Simulation summary

1. Mn3Pb (P63/mmc): rev-vdW-DF2 (remark: another spin order may be lower) total spin moment 10.63 μB per formula unit
2. Rb₂Mn₂Sb₂O₇ (Imm2, #44): r²SCAN (remark: another spin order may be lower) total spin moment per formula unit 8.00 μB
3. PaHTeBr (R3m, #160): r2SCAN+rVV10 magnetic moment 1.0 μB/formula unit
4. RbNbO2 (P63/mmc): r²SCAN net magnetisation per formula unit 0.00 μ_B
5. Co₇Ge₂ (P3̄m1, #164): r²SCAN total spin moment 11.03 μB per formula unit
6. PdSbTe (P213): r2SCAN+rVV10 net magnetic moment 0.00 μB per formula unit
7. Sc₄Os₃Ga₅ (Amm2, #38): r²SCAN total magnetic moment 0.00 μB/formula unit
8. HoPaO₄ (P4/mmm, #123): r²SCAN (remark: 4f moments left out) total spin moment per formula unit 0.00 μB
9. Mn2Ni2Au (P4/mbm): r²SCAN (remark: another spin order may be lower) total magnetic moment 8.64 μB per formula unit
10. CsPtNpO₆ (Imma, #74): r²SCAN net moment per formula unit 0.05 μB
11. Bi₂FeAlO₆ (P4/mmm, #123): GGA-PBE (remark: another spin order may be lower) total magnetic moment 2.37 μB/formula unit
12. Ti₃Bi (P4/mmm, #123): r2SCAN+rVV10 magnetic moment per formula unit 0.00 μB
13. Ta4Co25 (I-43m): r²SCAN magnetic moment 40.04 μB per formula unit
14. Al₂CN (P3̄m1, #164): r²SCAN magnetic moment per formula unit 0.00 μB
15. KFe11O17 (R3m): r²SCAN (remark: another spin order may be lower) magnetic moment per formula unit 4.99 μB
16. Pd₃Au₅ (P4̄m2, #115): r²SCAN net magnetisation per formula unit 0.00 μ_B
17. Ti₄Ru₃Cu₃ (Pnma, #62): r²SCAN net moment per formula unit 0.00 μB
18. MnCo₂NiB₂ (Cm, #8): BLYP (remark: another spin order may be lower) total magnetic moment per formula unit 3.32 μB
19. Zr5Rh3S (P63/mcm): r²SCAN total magnetic moment 0.00 μB/formula unit
20. SrNb2O6 (Pnma): r²SCAN total magnetic moment per formula unit 0.00 μB
21. Ag₂PSe₃ (P312, #149): r2SCAN+D4 total spin moment per formula unit 0.00 μB
22. LuBe₂CN (P3m1, #156): r²SCAN total magnetic moment per formula unit 0.00 μB
23. Li₂CuVS₄ (P222, #16): r²SCAN magnetic moment 0.00 μB/formula unit
24. CeNi₂Zn₃ (P6/mmm, #191): r²SCAN total magnetic moment 0.00 μB per formula unit